alpha-quartz SiO2 [P3221], As on Si's site next to N on O's site
functional: PBE0
binding energy (positive if they attract) (As_Si(+1) + N_O(0) → As_Si–N_O(+1)): 0.60 eV
binding energy (positive if they attract) (As_Si(+1) + N_O(-1) → As_Si–N_O(0)): 2.76 eV

ferroelectric orthorhombic hafnia, $\mathrm{Al_{Hf}}$-$\mathrm{La_{Hf}}$ complex
functional: HSE06 hybrid DFT
remark: the host may rearrange around Al_Hf–La_Hf(0)
binding energy (positive if they attract) (between neutral defects): 1.61 eV

baddeleyite (zirconium dioxide), $\mathrm{F_{O}}$-$\mathrm{F_{i}}$ complex
functional: r2SCAN meta-GGA
remark: F_O–F_i can rearrange into a lower defect; F_i can rearrange into a lower defect
binding energy (positive if they attract) (F_O(+1) + F_i(-1) → F_O–F_i(0)): 0.68 eV